DFT results

Compound	Symmetry	Method	Result
monoclinic Hg₂KRbCl₆	C2/c	r2SCAN+rVV10	unit cell volume 1204 Å³; number of formula units Z 4; volume per atom 30.10 Å³
Mg2WSe5	P1	r2SCAN+rVV10	cell volume 1802 Å³; number of formula units Z 10; volume per atom 22.52 Å³
Ta3W2Mo	Cmm2	HISS	unit cell volume 200.2 Å³; number of atoms in the cell 12; volume per atom 16.68 Å³
trigonal MoNbTiN₃	P3m1	SevenNet-0 (machine-learned potential)	unit-cell volume (Z = 1) 61.78 Å³
triclinic Zr₂Hf₃Mg₂O₁₂	P1̄	r2SCAN meta-GGA	unit-cell volume (Z = 1) 220.2 Å³
monoclinic SnIn₂Cu₄Sb	Pm	r2SCAN meta-GGA	unit cell volume 144.1 Å³; number of atoms in the cell 8
hexagonal Zn₃La	P6₃/mmc	optB88-vdW	conventional cell volume (8 atoms) 170.9 Å³
tetragonal VGeSi	I4mm	r2SCAN meta-GGA	unit cell volume 81.02 Å³; number of atoms in the cell 6
orthorhombic PdKCl₃	Pnma	r2SCAN meta-GGA	volume of the conventional unit cell 473.6 Å³; number of formula units Z 4
layered hexagonal MoMgN₂	-	AM05	cell volume V (Z = 2) 76.05 Å³
orthorhombic Cd₃S₂Se	Immm	CHGNet 0.3.0 (machine-learned potential)	unit cell volume 262.3 Å³; number of formula units Z 2
rhombohedral ZnHgCa₂Se₄	R3m	vdW-DF2	cell volume V (hexagonal axes) 802.4 Å³; number of formula units Z 3; volume per atom 33.44 Å³
monoclinic Bi₃Sc₆Te₂S	C2/m	PET-MAD-S 1.6 (machine-learned potential)	unit-cell volume 594.7 Å³; number of formula units Z 2
rhombohedral Sr₃N₂ (tristrontium dinitride)	R3̄c	r2SCAN meta-GGA	unit cell volume (hexagonal axes) 675.9 Å³; number of formula units Z 6; volume per atom 22.53 Å³
CuAlGaO4	Imma	HSE06 hybrid DFT	unit cell volume (28 atoms) 273.9 Å³
HFeO2	Cm	DFT (PBEsol)	unit cell volume (8 atoms) 72.12 Å³